Simulation summary

compound & space group & system & functional & remark & result \\
\hline
4H-CSi & - & boron-boron pair (B$_{C}$–B$_{C}$) & r2SCAN & - & transition level above valence band (+1/0) -0.11 eV; transition level above valence band (0/-1) 0.72 eV; transition level above valence band (-1/-2) 1.28 eV \\
SrNb2O6 & P21/c & interstitial H & HSE06 & further charges may be stable & transition level above valence band (+1/0) 4.15 eV; transition level below conduction band (+1/0) 0.38 eV \\
SeTeZn$_{2}$ & Cm & tellurium-on-zinc antisite defect (Te$_{Zn}$), site 2a at 0.24 0 0.75 & r²SCAN+rVV10 with HSE06 band edges & - & transition level above valence band (-1/-2) 1.68 eV; transition level below conduction band (-1/-2) 0.42 eV \\
MgO$_{8}$Zn$_{7}$ & Cm & fluorine substitutional on oxygen (F$_{O}$), site 2a at 0.78 0 0.67 & HSE06 & further charges may be stable & transition level above valence band (+1/0) 2.77 eV; transition level below conduction band (+1/0) 0.04 eV \\
Mg2Si & Fm-3m & Mg vacancy & HSE06 & - & transition level above valence band (0/-1) 0.03 eV; transition level below conduction band (0/-1) 0.54 eV; transition level above valence band (-1/-2) 0.10 eV; transition level below conduction band (-1/-2) 0.46 eV \\
AgCuAl2Se4 & I-42m & Cu vacancy & DD-RSH-CAM & - & transition level above valence band (0/-1) 0.14 eV; transition level below conduction band (0/-1) 2.21 eV \\
Ga$_{2}$O$_{9}$Y$_{4}$ & P2$_{1}$/c & vacancy on the gallium sublattice (V$_{Ga}$), site 4e at 0.09 0.67 0.39 & HSE06 & further charges may be stable & transition level above valence band (+3/+1) 1.01 eV; transition level below conduction band (+3/+1) 4.33 eV; transition level above valence band (+1/0) 1.86 eV; transition level below conduction band (+1/0) 3.48 eV; transition level above valence band (0/-1) 1.89 eV; transition level below conduction band (0/-1) 3.45 eV \\
melt-quenched amorphous Al$_{2}$HfO$_{5}$ & - & zirconium substitutional on hafnium (Zr$_{Hf}$), mean over sites & HSE06 & this method failed its lab check; a learned potential made the glass; the carrier often lies away from the defect & transition level above valence band (+1/0) 0.79 eV; transition level below conduction band (+1/0) 4.94 eV \\
melt-quenched amorphous Hf$_{2}$Si$_{2}$N$_{2}$O$_{5}$ & - & fluorine substitutional on oxygen (F$_{O}$), mean over sites & r2SCAN & the same calculation in HSE06 failed its lab check in oxides; a learned potential made the glass & transition level above valence band (+1/0) 3.10 eV; transition level above valence band (0/-1) 2.64 eV; transition level above valence band (+1/-1) 2.87 eV \\
sphalerite TeZn & - & interstitial chromium atom (Cr$_{i}$) & HSE06 & further charges may be stable & transition level above valence band (+2/+1) 0.18 eV; transition level below conduction band (+2/+1) 2.14 eV \\
BeHgS$_{2}$ & Pna2$_{1}$ & vacancy on the sulfur sublattice (V$_{S}$), site 4a at 0.11 0.16 0.6 & DD-RSH-CAM & further charges may be stable & transition level above valence band (+2/0) 1.47 eV; transition level below conduction band (+2/0) 1.48 eV; transition level above valence band (0/-2) 2.87 eV; transition level below conduction band (0/-2) 0.08 eV \\
melt-quenched amorphous SnO$_{2}$ & - & silicon substitutional on tin (Si$_{Sn}$), mean over sites & HSE06 & this method failed its lab check; a learned potential made the glass; only 2 of 6 sites gave a value & transition level above valence band (0/-2) 3.02 eV; transition level below conduction band (0/-2) -0.73 eV \\
Ca$_{2}$O$_{7}$Ta$_{2}$ & C2/m & oxygen interstitial (O$_{i}$) & r²SCAN with HSE06 band edges & - & transition level above valence band (+2/+1) 0.12 eV; transition level below conduction band (+2/+1) 6.12 eV; transition level above valence band (+1/0) 0.93 eV; transition level below conduction band (+1/0) 5.32 eV; transition level above valence band (0/-1) 3.09 eV; transition level below conduction band (0/-1) 3.16 eV \\
foordite Nb$_{2}$O$_{6}$Sn & - & tin interstitial (Sn$_{i}$) & HSE06 & - & transition level above valence band (+4/+2) 1.53 eV; transition level below conduction band (+4/+2) 0.97 eV \\
AsCd$_{2}$Na$_{3}$O$_{6}$ & C2/m & vacancy on the arsenic sublattice (V$_{As}$) & DD-RSH-CAM & further charges may be stable & transition level above valence band (+1/0) 2.14 eV; transition level below conduction band (+1/0) 2.44 eV; transition level above valence band (0/-1) 2.80 eV; transition level below conduction band (0/-1) 1.77 eV; transition level above valence band (-1/-2) 3.40 eV; transition level below conduction band (-1/-2) 1.17 eV \\
Cu$_{10}$S$_{13}$Te$_{4}$ & Cm & sulfur interstitial (S$_{i}$) & r²SCAN with HSE06 band edges & - & transition level above valence band (+2/+1) 0.04 eV; transition level below conduction band (+2/+1) 1.21 eV \\
Be$_{3}$Se$_{4}$Zn & P-43m & selenium interstitial (Se$_{i}$) & HSE06 & - & transition level above valence band (+2/0) 0.50 eV; transition level below conduction band (+2/0) 3.06 eV; transition level above valence band (0/-2) 3.12 eV; transition level below conduction band (0/-2) 0.44 eV \\
CaIr$_{2}$P$_{2}$ & P3$_{2}$21 & interstitial hydrogen atom (H$_{i}$) & DD-RSH-CAM & - & transition level above valence band (+1/0) 0.59 eV; transition level below conduction band (+1/0) 0.00 eV \\
antifluorite Na$_{2}$Se & Fm-3m & oxygen substitutional on selenium (O$_{Se}$) & r²SCAN+rVV10 with HSE06 band edges & - & transition level above valence band (+1/0) 0.60 eV; transition level below conduction band (+1/0) 2.44 eV \\
Mg$_{3}$MoN$_{4}$ & Pmn2$_{1}$ & vacancy on the nitrogen sublattice (V$_{N}$), site 4b at 0.23 0.68 0.6 & r²SCAN with HSE06 band edges & further charges may be stable & transition level above valence band (+2/+1) 0.86 eV; transition level below conduction band (+2/+1) 3.39 eV; transition level above valence band (+1/0) 3.08 eV; transition level below conduction band (+1/0) 1.18 eV; transition level above valence band (0/-1) 3.60 eV; transition level below conduction band (0/-1) 0.66 eV \\
CuAl3P2Se2 & P-4m2 & C on P's site & DD-RSH-CAM & - & transition level above valence band (0/-1) 0.18 eV; transition level below conduction band (0/-1) 2.22 eV \\
Sr2GaNbO6 & I4/m & Ga on Nb's site & r²SCAN with HSE06 band edges & - & transition level above valence band (-1/-2) 1.18 eV; transition level below conduction band (-1/-2) 3.78 eV \\
wolframite-type NbO$_{4}$Sc & P2/c & niobium-on-scandium antisite defect (Nb$_{Sc}$) & DD-RSH-CAM & - & transition level above valence band (+2/+1) 4.24 eV; transition level below conduction band (+2/+1) 2.07 eV; transition level above valence band (+1/0) 4.82 eV; transition level below conduction band (+1/0) 1.49 eV; transition level above valence band (0/-1) 5.27 eV; transition level below conduction band (0/-1) 1.03 eV \\
CdS & P6$_{3}$mc & indium substitutional on cadmium (In$_{Cd}$), site 2b at 1/3 2/3 0.17 & r²SCAN+rVV10 with HSE06 band edges & - & transition level above valence band (+1/0) 2.14 eV; transition level below conduction band (+1/0) 0.03 eV \\